Computed values

At the rev-vdW-DF2 level, PbCdO2 (space group P4mm) shows a unit cell volume of 211.0 Å³ and a number of formula units Z of 3.